Simulation summary

formula & functional & assured valence-band density of states effective mass at the HSE06 level [m_e] \\
\hline
gamma-CuI & HSE & 0.99 \\